First-principles data

compound & space group & system & method & vacuum work function [eV] \\
\hline
tetragonal BaMg$_{12}$ & I4/mmm, no. 139 & (110)-oriented surface, outermost layer a half layer of BaMg$_2$, subsurface 2 Mg & DFT (r2SCAN) & 2.9 \\